Computed values

Crystal; Space group; Case; Theory; Remark; Result
tetragonal CuSr2O2I2; I4/mmm; -; r2SCAN+rVV10; -; "shear elastic modulus 24.8 GPa; modulus of elasticity in tension 60.8 GPa; Poisson's ratio 0.22; crystallographic density D_x 5.44 g/cc; inverse volume compressibility 27.5 GPa; elastic anisotropy index Aᵁ 2.8"
Sc2PO; R-3m; -; DFT-r2SCAN; -; ρ(300 K) 35.4 μΩ·cm
rhombohedral HgMnTe2; R-3m; collinear uudd ordering; DFT-PBEsol; -; nearest-neighbor distance averaged over all atoms 2.820 angstrom
monoclinic SnZrPb2O6; Pm; +1.5% (001) biaxial strain, out-of-plane dimension fixed; DFT-r2SCAN; -; average in-plane stress (tensile positive) 4.465 GPa
orthorhombic PbSr2; Pnma; -; r2SCAN + spin-orbit coupling; The undoped crystal's own electrons and holes change the coefficient by 10 μV/K or more up to 10¹⁹ per cm³ at 600 K and up to 10²⁰ at 900 K, and the second set's often at heavier doping and lower temperature too. Those values, of which some even have their sign reversed, hang on the gap, and on giving electrons and holes the same relaxation time. r2SCAN usually makes a gap too narrow. HSE06 gives these bands a gap of 0.12 eV; "Seebeck coefficient at zero doping and 300 K with 1/τ(E) ∝ DOS(E) -415 uV/K; Seebeck coefficient at zero doping and 600 K with 1/τ(E) ∝ DOS(E) -206 uV/K; Seebeck coefficient at zero doping and 900 K with 1/τ(E) ∝ DOS(E) -145 uV/K"
tetragonal InAuTiHf; P4mm; -; DFT-r2SCAN; -; "Ti quadrupolar coupling constant C_Q (absolute value) 11.4 MHz; Ti NQR frequency ν_NQR (highest line) 2.44 MHz; electric field gradient V_zz at In -13.8 ×10²¹ V/m²; indium electric field gradient (EFG) asymmetry parameter 0.00; In quadrupolar coupling constant C_Q (absolute value) 258 MHz; In NQR frequency ν_NQR (highest line) 43.0 MHz"
trigonal TiSiC2; P3m1; external pressure of 9 GPa; WC; -; atomic volume 11.0 Å³ per atom
cubic Zn3RuSr; Pm-3m; -; DFT-r2SCAN; -; atomic volume 22.0 Å³ per atom